| Compound | Space group | Method | net spin moment [μ_B/atom] |
|---|---|---|---|
| KNa2GdBr6 | R3 | r2SCAN+rVV10 | 0.70 |